Cs₂LaTa₆O₃Br₁₅ (P-31c, #163)
functional: r2SCAN+rVV10
electron effective mass in the ab plane: 14 m_0
electron effective mass along [001]: 1.4 m_0

Rb₃TiF₆ (P-1, #2)
functional: r2SCAN+U
conduction-band effective mass at 21° from [11−1]: 41 m_0

Tl₄PoSe₄ (C2/m, #12)
functional: r2SCAN+rVV10
m_e* along b: 0.11 m_0
effective mass of electrons along the crystallographic a axis: 0.17 m_0
conduction-band effective mass normal to the (001) plane: 8.2 m_0

ferroelectric barium aluminate
functional: r2SCAN meta-GGA
electron effective mass in the ab plane: 0.46 m_0
electron effective mass along [001]: 0.49 m_0

PbCdZnF6 (P-31c)
functional: r2SCAN meta-GGA
electron effective mass in the ab plane: 0.60 m_0
electron effective mass along [001]: 0.72 m_0

NaNbF₅ (C2/c, #15)
functional: r2SCAN meta-GGA
electron effective mass along [001]: 2.6 m_0

AgCuI₂ (Pmn2₁, #31)
functional: r2SCAN+rVV10
m_e* along b: 0.18 m_0
electron effective mass along [001]: 0.19 m_0
effective mass of electrons along the crystallographic a axis: 0.21 m_0

Cu₃NbSe₂S₂ (Cmm2, #35)
functional: r2SCAN meta-GGA
effective mass of electrons along the crystallographic a axis: 1.0 m_0
m_e* along b: 1.3 m_0
electron effective mass along [001]: 1.3 m_0